Mg6Sn2Ge [Immm, no. 71] by r²SCAN -> rms vibrational amplitude of magnesium along a single axis at T = 298 K 0.110 angstrom, rms vibrational amplitude of tin along a single axis at T = 298 K 0.093 angstrom, rms vibrational amplitude of germanium along a single axis at T = 298 K 0.093 angstrom
Mo2Cr4Al3C3 [C2/c, no. 15] by r²SCAN -> formation energy from the elements -0.14 eV atom⁻¹